Calculated properties

r2SCAN+rVV10 run on Bi2La6SbSe3 [C2/m] finished: G-modulus = 35.0 GPa, E = 88.6 GPa, Poisson ratio = 0.27, ρ_calc = 6.99 g/cm3, hydrostatic bulk modulus = 63.7 GPa, universal elastic anisotropy (AU) = 1.9
r²SCAN run on ZnAu2Pd9 [P4/mmm] finished: G-modulus = 43.7 GPa, E = 121 GPa, Poisson ratio = 0.38, ρ_calc = 12.9 g/cm3, hydrostatic bulk modulus = 175 GPa, universal elastic anisotropy (AU) = 1.4
r²SCAN run on AlNi4Zr2Si3 [P-4m2] finished: G-modulus = 75.1 GPa, E = 198 GPa, Poisson ratio = 0.32, ρ_calc = 6.37 g/cm3, hydrostatic bulk modulus = 179 GPa, universal elastic anisotropy (AU) = 0.84
r²SCAN run on RuTh3 [Pnma] finished: G-modulus = 27 GPa, E = 70 GPa
r²SCAN run on PtRhLa2 [P21/m] finished: G-modulus = 20.9 GPa, E = 57.8 GPa, Poisson ratio = 0.39, ρ_calc = 9.76 g/cm3, hydrostatic bulk modulus = 82.9 GPa, universal elastic anisotropy (AU) = 0.87
r²SCAN run on PtRh5V6 [Immm] finished: G-modulus = 110 GPa, E = 282 GPa, Poisson ratio = 0.28, ρ_calc = 10.3 g/cm3, hydrostatic bulk modulus = 216 GPa, universal elastic anisotropy (AU) = 1.0
r²SCAN run on GaVHf [P4/nmm] finished: G-modulus = 56.7 GPa, E = 149 GPa, Poisson ratio = 0.31, ρ_calc = 9.82 g/cm3, hydrostatic bulk modulus = 131 GPa, universal elastic anisotropy (AU) = 8.9
r²SCAN run on Al3YC3 [P63/mmc] finished: G-modulus = 146 GPa, E = 340 GPa, Poisson ratio = 0.16, ρ_calc = 3.91 g/cm3, hydrostatic bulk modulus = 167 GPa, universal elastic anisotropy (AU) = 0.02
r2SCAN+rVV10 run on Ba3O14 [C2/m] finished: G-modulus = 10 GPa, E = 26 GPa
r²SCAN run on A-type Pr2O3 [P-3m1] finished: G-modulus = 45.7 GPa, E = 123 GPa, Poisson ratio = 0.34, ρ_calc = 6.85 g/cm3, hydrostatic bulk modulus = 125 GPa, universal elastic anisotropy (AU) = 3.1; vs experimental value: density = 7.07 g/cm³ (hexagonal, printed as relative density)
r2SCAN+U run on MoNbCrO6 [C2/c] finished: G-modulus = 92.2 GPa, E = 243 GPa, Poisson ratio = 0.32, ρ_calc = 5.67 g/cm3, hydrostatic bulk modulus = 221 GPa, universal elastic anisotropy (AU) = 0.49
r2SCAN+rVV10 run on Sc2Zr4O8Se2S [P3m1] finished: G-modulus = 47 GPa, E = 120 GPa